Simulation summary

| Formula | Space group | Method | Unit-cell volume [Å³] | Number of formula units Z |
|---|---|---|---|---|
| BaInGeH | P3m1 | r2SCAN meta-GGA | 95.62 | 1 |